## hexagonal Laves phase LaOs2
revTPSS results
unit-cell volume: 225.0 Å³
number of atoms in the cell: 12
volume per atom: 18.75 Å³

## Tl2CuPdF6 (space group I4/mmm, tetragonal)
r2SCAN+U results
unit-cell volume (20 atoms): 299.0 Å³
volume per atom: 14.95 Å³

## RuSi (space group P63/mmc)
r²SCAN results
unit-cell volume (4 atoms): 56.58 Å³

## Ti2ZnIn (space group I4/mmm, tetragonal)
r²SCAN results
unit-cell volume: 138.6 Å³
number of atoms in the cell: 8
volume per atom: 17.33 Å³

## LaScCN2O2 (space group P3m1)
WC results
unit-cell volume (7 atoms): 97.85 Å³

## ordered Hf0.5Ti0.5O2 (space group I4_1md, tetragonal)
r²SCAN results
unit-cell volume (24 atoms): 275.5 Å³
volume per atom: 11.48 Å³

## Ce3Th4O14 (space group C2/m, monoclinic)
r²SCAN results
unit-cell volume: 593.5 Å³
number of atoms in the cell: 42
volume per atom: 14.13 Å³

## RbSnCl3 (space group P21/m)
PET-OMAD-S (machine-learned potential) results
unit-cell volume: 320.9 Å³
number of atoms in the cell: 10
volume per atom: 32.09 Å³

## Ga3AlAs4 (space group P3m1, trigonal)
r2SCAN+rVV10 results
unit-cell volume: 180.6 Å³
number of formula units Z: 1
volume per atom: 22.57 Å³

## Li9Ca2AlNF13 (space group I4mm)
r²SCAN results
unit-cell volume: 1932 Å³
number of formula units Z: 8

## Cs2HfO3 (space group Cmce, orthorhombic)
MACE-MPA-0 (machine-learned potential) results
unit-cell volume: 1240 Å³
number of atoms in the cell: 48

## TiPtGa (space group P6_3/mmc, hexagonal)
GGA-PBE results
unit-cell volume: 93.12 Å³
number of formula units Z: 2
volume per atom: 15.52 Å³

## BaInPdCd (space group R3m, rhombohedral)
HSEsol results
unit-cell volume (hexagonal axes): 335.4 Å³
number of atoms in the cell: 12
volume per atom: 27.95 Å³

## α-NaS
PET-MAD-S 1.6 (machine-learned potential) results
unit-cell volume (12 atoms): 267.0 Å³

## CN2S2Cl2 (space group Fmm2, orthorhombic)
r2SCAN+D4 results
unit-cell volume (28 atoms): 604.8 Å³

## La2Mg3Zn2 (space group C2/m, monoclinic)
r²SCAN results
unit-cell volume: 355.2 Å³
number of atoms in the cell: 14
volume per atom: 25.37 Å³